Computed values

* Ga5AlSb3As3 (space group P3m1): PET-OMAD-S (machine-learned potential) formation energy per atom -0.19 eV/atom
* XeF₄ (space group I4/m), at 4 GPa: HSE06+D3(BJ) computed band gap 4.90 eV
* C17H13FO2 (space group P-1): r²SCAN+rVV10 pressure coefficient of the band gap dE_g/dP -119 meV/GPa, computed hydrostatic deformation potential of the gap (dE_g/dlnV) 1.49 eV, computed derivative of the smallest direct gap with respect to ln V 1.24 eV, modulus of hydrostatic compression 12.5 GPa
* Si₂HfVN₄ (space group R3m): v2-sregTM magnetization M 0.16 μB per atom
* antiperovskite InNd₃C: r2SCAN meta-GGA formation energy per atom -0.47 eV/atom
* CsTlSe2 (space group I4/mcm): r2SCAN meta-GGA elastic tensor component C33 65.10 GPa, elastic tensor component C44 8.67 GPa, VRH Poisson's ratio 0.269, isotropic aggregate V_P 2.380 km/s, polycrystalline shear wave velocity 1.339 km/s, Debye temperature from elastic constants 135.7 K
* (001)-oriented MoB₂ surface (space group C2/m): r2SCAN meta-GGA work function φ 6.47 eV
* CdLaPS (space group R3̄m), +3.6% shear strain between [0001] and [1-100]: r2SCAN meta-GGA m_e* 0.22 m₀